{"compound": "Mn₂FeCoC₄", "space_group": "C2, #5", "method": "PBEsol+DMFT", "γel [mJ/(mol K²)]": 36.360}
{"compound": "CaMg₃O₄", "space_group": "Cmmm, #65", "method": "PET-OMAD-S (machine-learned potential)", "lowest optical phonon frequency at Γ (imaginary shown as negative) [cm^-1]": 203.5, "average linear CTE at 300 K [×10⁻⁶ K⁻¹]": 12.49, "heat-capacity-weighted average of the mode Grüneisen parameters at 300 K": 1.674, "CP(T = 300 K) [J/(mol K)]": 160.08, "standard entropy at 298.15 K [J/(mol K)]": 130.24}
{"compound": "Fe3Sn2 with Co on 4 of 12 Fe sites", "method": "DFT (r2SCAN)", "remark": "it fails the test of stability", "relative volume of formation [%]": -8.33, "formation enthalpy ΔHf [eV/atom]": -0.00486, "decomposition energy (compound minus competing phases) [eV/atom]": 0.088}
{"compound": "IrNiSe₄", "space_group": "C2/m, #12", "system": "sheet, 1-layer slab", "method": "PBEsol+DMFT", "γel [mJ/(mol K²)]": 6.630}
{"compound": "Pd₃In₂Sn₃", "space_group": "R3̄m, #166", "method": "PBEsol+DMFT", "γel [mJ/(mol K²)]": 6.152}
{"compound": "Rb₃Li₂MgF₉", "space_group": "P3̄m1, #164", "method": "DFT (r2SCAN)", "convex hull distance ΔE_hull [meV atom⁻¹]": 79, "cohesive energy (E_coh) [eV per atom]": 3.76, "density of states at the Fermi level [per eV per atom]": 0.66, "bare Sommerfeld coefficient [mJ/(mol K²)]": 23.4, "crystal density [g/cm^3]": 3.75}
{"compound": "GeTeSe₄", "space_group": "P2₁/m, #11", "method": "PET-MAD, harmonic, on a structure that the potential relaxed and DFT didn't", "MLIP ratio of the top to the bottom of the first phonon gap (1 if gapless)": 1.12, "EZP (ML potential) [meV atom⁻¹]": 24.7, "S_vib (298 K, MLIP) [J/(mol K)]": 249.0}
{"compound": "Fe₃AlSi₂", "space_group": "P4/mmm, #123", "method": "DFT (r2SCAN)", "vib. entropy (50 K) [J/(mol K)]": 1.8, "vib. entropy (100 K) [J/(mol K)]": 16.8, "vib. entropy (200 K) [J/(mol K)]": 67.8, "vib. entropy (298 K) [J/(mol K)]": 113.4, "vib. entropy (600 K) [J/(mol K)]": 208.2, "vib. entropy (1000 K) [J/(mol K)]": 282.0}
{"compound": "MgSc₅Se₆", "space_group": "C2/m, #12", "method": "DFT (r2SCAN)", "convex hull distance ΔE_hull [meV atom⁻¹]": 61, "cohesive energy (E_coh) [eV per atom]": 4.80, "density of states at the Fermi level [per eV per atom]": 0.47, "bare Sommerfeld coefficient [mJ/(mol K²)]": 13.4, "crystal density [g/cm^3]": 4.91}
{"compound": "IrPdSi", "space_group": "F-43m", "method": "DFT (LDA)", "lowest optical phonon frequency at Γ (imaginary shown as negative) [cm^-1]": 212.9, "average linear CTE at 300 K [×10⁻⁶ K⁻¹]": 6.540, "heat-capacity-weighted average of the mode Grüneisen parameters at 300 K": 1.866, "CP(T = 300 K) [J/(mol K)]": 68.19, "standard entropy at 298.15 K [J/(mol K)]": 83.97}
{"compound": "amorphous Ge49Te33Se18", "method": "r²SCAN+rVV10", "remark": "a learned potential made the glass", "S_vib at T = 300 K [k_B per atom]": 5.26, "vibrational zero-point energy [meV atom⁻¹]": 22.7}
{"compound": "SrCo6As4", "space_group": "P-6m2", "method": "DFT (r2SCAN)", "convex hull distance ΔE_hull [meV atom⁻¹]": 131, "cohesive energy (E_coh) [eV per atom]": 4.01, "density of states at the Fermi level [per eV per atom]": 0.57, "bare Sommerfeld coefficient [mJ/(mol K²)]": 14.7, "crystal density [g/cm^3]": 8.05}
{"compound": "Cu₆Au₂Ga", "space_group": "C2/m, #12", "method": "DFT (r2SCAN)", "convex hull distance ΔE_hull [meV atom⁻¹]": 75, "cohesive energy (E_coh) [eV per atom]": 3.67, "density of states at the Fermi level [per eV per atom]": 0.27, "bare Sommerfeld coefficient [mJ/(mol K²)]": 5.76, "crystal density [g/cm^3]": 11.46, "ΔEf with SOC [eV per atom]": -0.006}
{"compound": "Ni3Sn4", "space_group": "C2/m", "measured": "standard entropy 257.9 J/(mol K) (δ, 298 K)", "method": "r²SCAN, harmonic", "r2SCAN vibrational entropy at 298 K [J/(mol K)]": 255.5, "r2SCAN frequency of the highest-lying Γ phonon before the LO-TO correction [cm^-1]": 242, "phonon ω_min (r2SCAN, negative if imaginary, else 0) [cm^-1]": 0, "r2SCAN frequency of the lowest optical mode at Γ (negative values denote imaginary frequencies) [cm^-1]": 97, "mean vibrational frequency from the r²SCAN functional [cm^-1]": 143, "E_ZPE (r2SCAN) [meV atom⁻¹]": 26.6}
{"compound": "CrTiSe₄", "space_group": "P2/m, #10", "method": "r²SCAN+rVV10", "convex hull distance ΔE_hull [meV atom⁻¹]": 25, "cohesive energy (E_coh) [eV per atom]": 4.22, "density of states at the Fermi level [per eV per atom]": 0.37, "bare Sommerfeld coefficient [mJ/(mol K²)]": 5.22, "crystal density [g/cm^3]": 5.45}
{"compound": "CsNpCuPo3", "space_group": "Cmcm", "method": "r²SCAN+rVV10", "cohesive energy (E_coh) [eV per atom]": 3.62, "density of states at the Fermi level [per eV per atom]": 0.37, "bare Sommerfeld coefficient [mJ/(mol K²)]": 5.28, "crystal density [g/cm^3]": 7.98, "ΔEf with SOC [eV per atom]": -0.683}
{"compound": "KRuO₃", "space_group": "R3̄, #148", "system": "(0001) biaxial strain, ε = +4.5%", "method": "PBEsol+DMFT", "γel [mJ/(mol K²)]": 4.370}
{"compound": "cubic TiC", "measured": "Sommerfeld coefficient 0.51 mJ/(mol K²) (B1 (NaCl type))", "method": "PBEsol+DMFT", "γel [mJ/(mol K²)]": 0.670}
{"compound": "NiC₂N₄H₂", "space_group": "Pnnm, #58", "method": "DFT (r2SCAN)", "constant-volume heat capacity at 50 K [J/(mol K)]": 14.4, "constant-volume heat capacity at 100 K [J/(mol K)]": 49.5, "constant-volume heat capacity at 200 K [J/(mol K)]": 98.1, "constant-volume heat capacity at 298 K [J/(mol K)]": 126.0, "constant-volume heat capacity at 600 K [J/(mol K)]": 166.5, "constant-volume heat capacity at 1000 K [J/(mol K)]": 189.9}
{"compound": "Sr₂CaZn₂", "space_group": "P4/mbm, #127", "method": "DFT (r2SCAN)", "convex hull distance ΔE_hull [meV atom⁻¹]": 44, "cohesive energy (E_coh) [eV per atom]": 1.87, "density of states at the Fermi level [per eV per atom]": 0.99, "bare Sommerfeld coefficient [mJ/(mol K²)]": 11.70, "crystal density [g/cm^3]": 3.45}
{"compound": "K3Sc2PaSe6", "space_group": "C2/m", "method": "r²SCAN+rVV10", "convex hull distance ΔE_hull [meV atom⁻¹]": 23, "cohesive energy (E_coh) [eV per atom]": 4.62, "density of states at the Fermi level [per eV per atom]": 0.52, "bare Sommerfeld coefficient [mJ/(mol K²)]": 14.8, "crystal density [g/cm^3]": 4.68, "ΔEf with SOC [eV per atom]": -1.765}
{"compound": "ordered Ge₀.₂₅Si₀.₇₅", "space_group": "P6̄m2, #187", "method": "PET-OMAD-S (machine-learned potential)", "standard entropy at 298.15 K [J/(mol K)]": 23.56}
{"compound": "InB₅O₈(OH)₂", "space_group": "C2, #5", "method": "DFT (r2SCAN)", "constant-volume heat capacity at 50 K [J/(mol K)]": 14, "constant-volume heat capacity at 100 K [J/(mol K)]": 54, "constant-volume heat capacity at 200 K [J/(mol K)]": 135, "constant-volume heat capacity at 298 K [J/(mol K)]": 209, "constant-volume heat capacity at 600 K [J/(mol K)]": 340, "constant-volume heat capacity at 1000 K [J/(mol K)]": 400}
{"compound": "VO2", "space_group": "Pbca", "method": "PBEsol+DMFT", "γel [mJ/(mol K²)]": 36.09}
{"compound": "NaInW₂O₈", "space_group": "P2/c, #13", "method": "DFT (r2SCAN)", "constant-volume heat capacity at 50 K [J/(mol K)]": 37, "constant-volume heat capacity at 100 K [J/(mol K)]": 98, "constant-volume heat capacity at 200 K [J/(mol K)]": 179, "constant-volume heat capacity at 298 K [J/(mol K)]": 223, "constant-volume heat capacity at 600 K [J/(mol K)]": 274, "constant-volume heat capacity at 1000 K [J/(mol K)]": 289}
{"compound": "MoCo₅Pt₆", "space_group": "Immm, #71", "system": "under an applied pressure of 6 GPa", "method": "PBEsol+DMFT", "γel [mJ/(mol K²)]": 135.2}
{"compound": "SnPb₃Te₄", "space_group": "Pm3̄m, #221", "method": "DFT (PBEsol)", "average linear CTE at 300 K [×10⁻⁶ K⁻¹]": 21.47, "heat-capacity-weighted average of the mode Grüneisen parameters at 300 K": 2.400, "CP(T = 300 K) [J/(mol K)]": 206.56, "standard entropy at 298.15 K [J/(mol K)]": 430.96}
{"compound": "MnGeSe₄", "space_group": "P2/m, #10", "method": "r²SCAN+rVV10", "constant-volume heat capacity at 50 K [J/(mol K)]": 45.0, "constant-volume heat capacity at 100 K [J/(mol K)]": 99.0, "constant-volume heat capacity at 200 K [J/(mol K)]": 133.2, "constant-volume heat capacity at 298 K [J/(mol K)]": 141.6, "constant-volume heat capacity at 600 K [J/(mol K)]": 147.6, "constant-volume heat capacity at 1000 K [J/(mol K)]": 148.8}
{"compound": "LaY₆Sc₂", "space_group": "P6̄2m, #189", "method": "DFT (r2SCAN)", "convex hull distance ΔE_hull [meV atom⁻¹]": 82, "cohesive energy (E_coh) [eV per atom]": 4.00, "density of states at the Fermi level [per eV per atom]": 1.24, "bare Sommerfeld coefficient [mJ/(mol K²)]": 26.28, "crystal density [g/cm^3]": 4.39}
{"compound": "Rh3Co", "space_group": "Pm-3m", "method": "PBEsol+DMFT", "γel [mJ/(mol K²)]": 24.700}
{"compound": "Y₄MgAgAl₂", "space_group": "R3̄m, #166", "method": "DFT (r2SCAN)", "convex hull distance ΔE_hull [meV atom⁻¹]": 3, "cohesive energy (E_coh) [eV per atom]": 3.89, "density of states at the Fermi level [per eV per atom]": 0.73, "bare Sommerfeld coefficient [mJ/(mol K²)]": 13.76, "crystal density [g/cm^3]": 4.58}
{"compound": "La₄RuSn₃", "space_group": "Pmm2, #25", "method": "DFT (r2SCAN)", "convex hull distance ΔE_hull [meV atom⁻¹]": 86, "cohesive energy (E_coh) [eV per atom]": 4.70, "density of states at the Fermi level [per eV per atom]": 0.57, "bare Sommerfeld coefficient [mJ/(mol K²)]": 10.72, "crystal density [g/cm^3]": 6.94, "ΔEf with SOC [eV per atom]": -0.730}